r2SCAN+rVV10 shifted to the HSE06 gap gives Rb4P21I (space group #63) a computed onset above band gap of 0.56 eV, an onset of direct absorption at 10 per μm of 3.29 eV, a direct absorption at 589 nm of 0.081 per μm and an efficiency of an ideal solar cell 0.5 μm thick by direct absorption of 12.0 %.

MACE-MPA-0 (machine-learned potential) gives CdZn3Te2Se2 (space group Amm2) a bulk modulus of 46 GPa.

DFT (r2SCAN) predicts that the point defect Sc_Al in non-crystalline Al0.4O0.6 (mean over sites, Fermi level at the valence band's top, against hcp Sc and fcc Al) (remark: the same calculation in HSE06 failed its lab check; a learned potential made the glass) has a formation energy (charge +1) of -0.13 eV, a formation energy (charge 0) of -0.24 eV and a formation energy (charge -1) of 4.45 eV.

hybrid DFT (HSE06) predicts that GdTiTaO6 (space group #33) has a computed band gap of 4.82 eV.

r2SCAN+rVV10 gives Y6BiSb2Se3 (space group C2/m) an elastic constant (C46) of -11.6 GPa.

DFT (r2SCAN) gives CaMgPd2Ga2 (space group #164) a states at the Fermi level of 0.37 per eV per atom.

r2SCAN+rVV10 predicts that NH4Sn(SO4)F (space group #14) has a field gradient Vzz (N) of 0.27 ×10²¹ V/m², a field gradient's asymmetry (N) of 0.71, a quadrupole coupling size (N) of 0.132 MHz, a highest NQR line (N) of 0.123 MHz, a field gradient Vzz (Sn) of -25.3 ×10²¹ V/m² and a field gradient's asymmetry (Sn) of 0.11.

r2SCAN+rVV10 with HSE06 band edges gives the point defect Li_Mg in MgCd4Se5 (space group #82) a transition level above valence band (0/-1) of 0.29 eV and a transition level below conduction band (0/-1) of 1.65 eV.

DFT (r2SCAN) gives InGaPBi (space group #156) (on the lattice of InGaPSb) a lowest optical phonon at the zone centre (negative if imaginary) of 32.35 cm⁻¹.

r2SCAN+SOC gives InGa2AuAs4 (space group #25) a density of states within about 0.2 eV of the Fermi level of 0.295 states/eV per atom.

DFT (r2SCAN) gives CaAgF5 (space group #2) an electron mass (along [110]) of 1.5 m_e and an electron mass (along [1−10]) of 20 m_e.

optB88-vdW predicts that TiTaWAl (110) (space group #99) (6.9 Å film) has a density of states within about 0.2 eV of the Fermi level of 1.024 states/eV per atom.

DFT-PBEsol gives ScNb2Al4 (space group I4/mmm) (on the lattice of ScW2Al4) a resistivity from phonons at 300 K (in the basal plane) of 24.89 μΩ cm, a resistivity from phonons at 300 K (along c) of 18.73 μΩ cm, an electron-phonon coupling constant λ of 0.280 and an electrons' mean free path at 300 K of 8.727 nm.

DFT (r2SCAN) gives YCo (space group #62) a states at the Fermi level of 0.57 per eV per atom.

DFT-PBEsol gives Zr2Ta2SiGe (space group #74) (+2% biaxial strain in the (001) plane) (remark: without LO-TO splitting) a highest zone-center phonon of 343 cm-1.

r2SCAN+rVV10 gives RbKPdCl4 (space group #47) an energy above hull of 1 meV/atom, a cohesive energy of 3.30 eV/atom and a density of 2.98 g/cm³.